{"compound": "KCuNpS3", "space_group": "Cmcm", "system": "at 300 K", "method": "r2SCAN", "median speed (heat carriers along the best direction) [km/s]": 2.1, "median lifetime (heat carriers along the best direction) [ps]": 16}
{"compound": "CdZn4O5", "space_group": "No. 119", "system": "at 300 kelvin", "method": "r2SCAN", "median speed (heat carriers along the worst direction) [km/s]": 2.0, "median lifetime (heat carriers along the worst direction) [ps]": 30}
{"compound": "Ba2MnO4", "space_group": "I4/mmm", "system": "at 300 K", "method": "r2SCAN+U", "median speed (heat carriers along the best direction) [km/s]": 2.5, "median lifetime (heat carriers along the best direction) [ps]": 5.4}
{"compound": "MnFeSe2", "space_group": "No. 115", "system": "at 300 kelvin", "method": "r2SCAN+rVV10", "median speed (heat carriers along the worst direction) [km/s]": 1.0, "median lifetime (heat carriers along the worst direction) [ps]": 45}